Computed values

PET-MAD-S 1.6 (machine-learned potential) predicts that Bi1 Br1 Cl5 In1 Rb2 [P1] has a unit-cell volume of 356.2 Å³ and a number of formula units Z of 1. r2SCAN meta-GGA gives Cr3Ge [Pm-3m] a volume of the unit cell of 48.15 Å³ and a number of atoms in the cell of 4. r2SCAN meta-GGA predicts that Gd3 Mg1 O1 [Pm-3m] has a cell volume V of 116.9 Å³ and a number of formula units Z of 1. MACE-MPA-0 (machine-learned potential) gives La4 Mg1 O1 S6 [P63mc] a unit-cell volume of 536.8 Å³ and a number of formula units Z of 2. r2SCAN+D3(BJ)-ATM+SOC gives As1 Ba2 Ga2 P1 Rh4 [Amm2] a unit cell volume (20 atoms) of 414.2 Å³ and a volume per atom of 20.71 Å³. MS0 gives dhcp cobalt metal [P63/mmc] a unit cell volume of 44.12 Å³ and a number of atoms in the cell of 4. PET-OMAD-S (machine-learned potential) predicts that YNbO4 [P21/c] has a volume of the conventional unit cell (12 atoms) of 155.7 Å³ and a volume per atom of 12.98 Å³. MACE-MPA-0 (machine-learned potential) gives As2 Ba1 O11 Ta2 [R-3m] a cell volume V (hexagonal axes, Z = 3) of 782.0 Å³. r2SCAN meta-GGA predicts that Ag1 I3 [R-3m] has a unit cell volume (hexagonal axes, 12 atoms) of 477.0 Å³ and a volume per atom of 39.75 Å³. PET-MAD-S 1.6 (machine-learned potential) gives ordered Sc0.5In0.5N [R-3m] a cell volume (hexagonal axes) of 142.8 Å³, a number of atoms in the cell of 12 and a volume per atom of 11.90 Å³. HSE06 hybrid DFT predicts that RbCuO2 [Cmcm] has a cell volume (Z = 4) of 314.6 Å³. SevenNet-l3i5+D3(BJ) (machine-learned potential) gives carbon diselenide (CSe2) [Pbcn] a unit cell volume (Z = 4) of 397.4 Å³ and a volume per atom of 33.12 Å³. HSE06 hybrid DFT gives ordered Rb1.5K0.5S [P-4m2] a cell volume (6 atoms) of 228.6 Å³. GGA-PBEsol predicts that ordered Ti0.2Zr0.8 [R-3m] has a cell volume (hexagonal axes) of 311.8 Å³ and a number of atoms in the cell of 15. GGA-PBE gives Al2 Ni1 Ta1 [I-4m2] a conventional cell volume (8 atoms) of 118.4 Å³. r2SCAN meta-GGA gives ScRh4In3 [Im-3m] a volume of the unit cell of 262.2 Å³ and a number of formula units Z of 2. r2SCAN+rVV10 gives Hg1 La3 O1 [Imma] a conventional cell volume (Z = 4) of 509.4 Å³. HSEsol+SOC gives Ba2 Sr1 Zn1 [P4mm] a unit-cell volume (Z = 1) of 181.2 Å³ and a volume per atom of 45.31 Å³. r2SCAN meta-GGA gives C2 Ge1 Sn5 [P3m1] a unit cell volume of 182.2 Å³ and a number of formula units Z of 1. r2SCAN+rVV10 gives Ti2SSe2Te [P3m1] a cell volume of 138.0 Å³ and a number of formula units Z of 1. HSE06+D3 predicts that gallium sesquiselenide (Ga2Se3) [R-3m] has a conventional cell volume (hexagonal axes, Z = 3) of 310.7 Å³. PET-OMat-S (machine-learned potential) gives Ge1 In2 Mg3 Pd2 Ru1 [Amm2] a unit cell volume (18 atoms) of 326.2 Å³. GFN1-xTB (tight binding) gives Al4 As3 P1 [Amm2] a volume of the conventional unit cell of 344.6 Å³, a number of formula units Z of 2 and a volume per atom of 21.54 Å³. r2SCAN meta-GGA predicts that Mg3 Pd8 Pt1 [R-3m] has a unit cell volume (hexagonal axes) of 610.4 Å³ and a number of atoms in the cell of 36.